First-principles data

We ran r2SCAN on TaW3 (space group Cmmm, No. 65) and found that its unit cell volume is 130.6 Å³ and its number of atoms in the cell is 8.

We ran MS2 on RuSi (space group P4/nmm) and found that its unit cell volume is 52.23 Å³ and its number of atoms in the cell is 4.

We ran HISS on Pd5PtAg2 (space group P2/m, No. 10) and found that its unit cell volume (8 atoms) is 123.7 Å³.

When GaSc2InO6 (space group R3, No. 146) is calculated with optB88-vdW, the unit cell volume (hexagonal axes) is 353.6 Å³ and the number of formula units Z is 3.

When Au8Sn (space group Immm, No. 71) is calculated with r2SCAN, the unit cell volume (Z = 2) is 326.0 Å³.

We ran PBE on LuMg3 (space group Pm-3m) and found that its unit cell volume is 98.22 Å³ and its number of formula units Z is 1.

When InGaAlN3 (space group Cm) is calculated with SevenNet-0 (machine-learned potential), the unit cell volume is 151.4 Å³ and the number of formula units Z is 2.

When FeSi3P5 (space group P1, No. 1) is calculated with r2SCAN+rVV10, the unit cell volume (54 atoms) is 859.1 Å³.